{"compound": "HoSCl", "space_group": "Pmmn", "method": "CHGNet 0.3.0+D3(BJ) (machine-learned potential)", "volume of the unit cell [Å³]": 155.1, "number of formula units Z": 2}
{"compound": "CuNiV2O7", "space_group": "Cc", "method": "HSEsol", "volume of the unit cell [Å³]": 569.6, "number of formula units Z": 4}
{"compound": "O3-NaScO2", "space_group": "R-3m", "method": "revTPSS", "volume of the unit cell (hexagonal axes, 12 atoms) [Å³]": 141.7, "volume per atom [Å³]": 11.81}
{"compound": "C49 TiSi2", "space_group": "Cmcm", "method": "r²SCAN+rVV10", "volume of the unit cell [Å³]": 168.9, "number of formula units Z": 4, "volume per atom [Å³]": 14.08}
{"compound": "Ba2RuNbO6", "space_group": "Fm-3m", "method": "DFT-PBE", "volume of the unit cell [Å³]": 543.0, "number of formula units Z": 4, "volume per atom [Å³]": 13.58}
{"compound": "In5P3As2", "space_group": "R3m", "method": "PBEsol+D3", "volume of the unit cell (hexagonal axes) [Å³]": 795.0, "number of formula units Z": 3, "volume per atom [Å³]": 26.50}
{"compound": "SrAgAuSnS4", "space_group": "C2", "method": "BEEF-vdW", "volume of the unit cell (16 atoms) [Å³]": 425.7}
{"compound": "InSiTe2S", "space_group": "C2", "method": "SevenNet-l3i5+D3(BJ) (machine-learned potential)", "volume of the unit cell [Å³]": 549.2, "number of atoms in the cell": 20}